Crystal  Space group  Theory  Remark  Result
orthorhombic Sc3S  Cmcm  DFT (PBEsol)  -  unit cell volume 308.1 Å³; number of formula units Z 4
spinel CdGa2O4  Fd-3m  DFT (PBE)  -  unit cell volume (56 atoms) 665.8 Å³; volume per atom 11.89 Å³
tetragonal Ti2Ir2Au2Al  I4/mmm  r2SCAN meta-GGA  -  volume of the unit cell 216.0 Å³; number of atoms in the cell 14
triclinic Ca2HfZrGe2O10  P-1  HSE06 hybrid DFT  doubtful: the cells may differ in a second way, such as a distortion that only some of them made, so their differences needn't come from the stated change  volume of the conventional unit cell 212.9 Å³; number of formula units Z 1; volume per atom 13.31 Å³
SnSiO4  I41/a  r2SCAN meta-GGA  -  unit cell volume 233.7 Å³; number of atoms in the cell 24
trigonal selenium  P3_121  DFT-LDA  -  unit cell volume 68.78 Å³; number of atoms in the cell 3
IrNiSn4  R-3m  DFT (PBEsol)  -  volume of the conventional unit cell (hexagonal axes) 370.6 Å³; number of formula units Z 3
ZnHg2S2Se  P1  PET-OMAD-S (machine-learned potential)  -  unit-cell volume 289.3 Å³; number of formula units Z 2
hexagonal Mo2Co3Ag  P-6m2  MACE-MPA-0 (machine-learned potential)  -  unit cell volume (Z = 1) 81.68 Å³
monoclinic Fr8Hg2As3P  Pm  HSE06 hybrid DFT  -  volume of the unit cell (14 atoms) 700.8 Å³
tetragonal Ta3Ti3In2  I4mm  DFT (PBEsol)  -  unit cell volume 286.5 Å³; number of formula units Z 2
tetragonal gallium phosphate  I-4  PBE+D3(BJ)  -  unit-cell volume 175.4 Å³; number of formula units Z 2